DFT-PBEsol run on Ti7Cr (I4/mmm, no. 139) finished: conventional cell volume (Z = 2) = 251.6 Å³
r2SCAN+rVV10 run on Ba4Bi5As2 (P2/m) finished: conventional cell volume = 387.3 Å³, number of atoms in the cell = 11
LAK run on Heusler Ni2TiGa finished: conventional cell volume = 208.0 Å³, number of formula units Z = 4
MACE-MPA-0 (machine-learned potential) run on LaNb2Si2C (P4/mmm, no. 123) finished: conventional cell volume = 106.1 Å³, number of atoms in the cell = 6
DFT (r2SCAN) run on LaWO4 (Cmmm, no. 65) finished: conventional cell volume (12 atoms) = 173.8 Å³
TM run on Ti5Al (Cmmm, no. 65) finished: conventional cell volume = 200.5 Å³, number of atoms in the cell = 12
DFT (r2SCAN) run on CrSe (P63/mmc, no. 194) finished: conventional cell volume (4 atoms) = 77.03 Å³
PET-OMat-S (machine-learned potential) run on Sr2N2Cl (C2/c, no. 15) finished: conventional cell volume (20 atoms) = 409.8 Å³
r2SCAN+U run on ZnMnTeO6 (P42nm) finished: conventional cell volume = 187.6 Å³, number of formula units Z = 2
revTPSS run on TcIn (I4/mmm, no. 139) finished: conventional cell volume (Z = 4) = 147.0 Å³, volume per atom = 18.38 Å³
DFT (r2SCAN) run on WMg6 (Fm-3m, no. 225) finished: conventional cell volume (Z = 4) = 611.8 Å³, volume per atom = 21.85 Å³
DFT-PBE run on LaAuAl3 (I4mm, no. 107) finished: conventional cell volume = 210.5 Å³, number of formula units Z = 2, volume per atom = 21.05 Å³
PET-OMat-S+D3(BJ) (machine-learned potential) run on RbCdSbBr2Cl4 (C2, no. 5) finished: conventional cell volume (Z = 2) = 602.1 Å³
DFT (LDA) run on MgCd2ZnS4 (Pm, no. 6) finished: conventional cell volume = 179.0 Å³, number of atoms in the cell = 8, volume per atom = 22.37 Å³
DFT (r2SCAN) run on Pd2AuZn2 (P4/mbm) finished: conventional cell volume (10 atoms) = 150.3 Å³
DFT (r2SCAN) run on SrZnHf2N4 (Cmcm, no. 63) finished: conventional cell volume = 415.4 Å³, number of formula units Z = 4
DFT-PBEsol run on BaMgAsF (P4/nmm) finished: conventional cell volume = 180.2 Å³, number of atoms in the cell = 8, volume per atom = 22.52 Å³
PET-OMat-S (machine-learned potential) run on HfSiO4 (P-6m2) finished: conventional cell volume = 279.7 Å³, number of atoms in the cell = 12
SevenNet-l3i5 (machine-learned potential) run on VPd5 (Cmmm) finished: conventional cell volume = 180.3 Å³, number of atoms in the cell = 12, volume per atom = 15.02 Å³
PET-MAD-S 1.6 (machine-learned potential) run on Ga3NPSb (P3m1) finished: conventional cell volume = 118.4 Å³, number of atoms in the cell = 6
DFT (r2SCAN) run on CaPt3Al2 (P6/mmm) finished: conventional cell volume (Z = 1) = 105.7 Å³
DFT (r2SCAN) run on Pt2Ni3 (I4/mmm, no. 139) finished: conventional cell volume (Z = 2) = 126.1 Å³
DFT (r2SCAN) run on FeSb2 (Pnnm, no. 58) finished: conventional cell volume = 126.9 Å³, number of formula units Z = 2
hybrid DFT (HSE06) run on ScAgS2 (P3m1, no. 156) finished: conventional cell volume = 84.05 Å³, number of atoms in the cell = 4, volume per atom = 21.01 Å³
SevenNet-l3i5 (machine-learned potential) run on cubic ZrO2 (Fm-3m, no. 225) finished: conventional cell volume = 136.5 Å³, number of atoms in the cell = 12
DFT (r2SCAN) run on Ni6GaSe2 (I4mm, no. 107) finished: conventional cell volume = 235.4 Å³, number of atoms in the cell = 18, volume per atom = 13.08 Å³
DFT-PBEsol run on Sc4Rh8Zn2InGe (C2/m, no. 12) finished: conventional cell volume = 476.4 Å³, number of atoms in the cell = 32
hybrid DFT (HSE06) run on PtIr2Si2 (P-3m1, no. 164) finished: conventional cell volume = 71.91 Å³, number of atoms in the cell = 5
DFT (r2SCAN) run on CsSrSbO3 (P213) finished: conventional cell volume = 576.5 Å³, number of atoms in the cell = 24
r2SCAN+SOC run on AuCu (Pm-3m, no. 221) finished: conventional cell volume = 28.82 Å³, number of atoms in the cell = 2, volume per atom = 14.41 Å³
EAM (force field) run on CoPt4Fe3 (I4/mmm, no. 139) (remark: not the ground state) finished: conventional cell volume (16 atoms) = 205.5 Å³, volume per atom = 12.84 Å³
r2SCAN+rVV10 run on Tl2Pa3Se8 (C2/m, no. 12) finished: conventional cell volume (26 atoms) = 874.6 Å³, volume per atom = 33.64 Å³